Simulation summary

Within r2SCAN+U, scaled to measurement, InZnMg2LiO5 (Cm) is found to have a r²SCAN+U emission energy E_em of Mn²⁺ of 1.75 eV.